First-principles data

* orthorhombic BaBr₂: vdW-DF3-opt2 formation energy -2.3 eV per atom; vs measured: formation enthalpy = -755 kJ/mol (298 K)
* tetragonal SrTiO₃, Sb_Ti, substituted fraction x = 1/8: GGA-PBEsol (remark: doubtful) total magnetic moment per cell 0.266 Bohr magnetons, largest on-site spin moment 0.048 Bohr magnetons
* As1 Sc2 Te1 (#194): r²SCAN per-axis rms displacement of Sc atoms from equilibrium at 298 K 0.082 angstrom, per-axis rms displacement of As atoms from equilibrium at 298 K 0.075 angstrom, per-axis rms displacement of Te atoms from equilibrium at 298 K 0.076 angstrom
* Cd1 Ge2 O5 (#2): HSE computed energy gap 3.6 eV